Simulation summary

r2SCAN run on Zn₃Ni/a-ZrO₂ stack (remark: a learned potential made the glass; this method failed a lab check: effective work function on HfO₂) finished: Φm,eff = 3.886 eV
r2SCAN run on crystalline VZrN2 on amorphous Al2O3 with 7 O/nm² between them (remark: a learned potential made the glass; this method failed its lab check) finished: Φm,eff = 5.661 eV
r2SCAN run on crystalline Hf₃Ti/a-ZrO₂ stack (remark: a learned potential made the glass; this method failed its lab check) finished: Φm,eff = 3.576 eV
r2SCAN run on crystalline Ir3Al on amorphous Al2O3 with 2 O/nm² between them (remark: a learned potential made the glass; this method failed its lab check) finished: Φm,eff = 5.139 eV